{"formula": "SnAlPd2", "sg": "P2_1/c, no. 14", "xc": "DFT (PBEsol)", "cell volume per atom [Å³/atom]": 17.1}
{"formula": "La3SiN4F", "sg": "Pnma", "xc": "DFT (r2SCAN)", "Froehlich coupling parameter of the electron polaron": 2.40, "polaronic binding energy of a conduction electron [meV]": 140, "m*_pol (electron) [m0]": 2.5, "αh": 2.80, "hole-polaron binding energy Eb [meV]": 164, "polaron-renormalised hole mass [m0]": 3.7}
{"formula": "RbKNaP", "sg": "F-43m", "xc": "DFT (PBEsol)", "remark": "without LO-TO splitting", "highest optical phonon frequency at Γ [cm-1]": 154}
{"formula": "ScZn2In", "sg": "P4/mmm", "xc": "DFT (r2SCAN)", "ε′(633 nm)": -1.1, "imaginary dielectric function ε2(633 nm)": 18}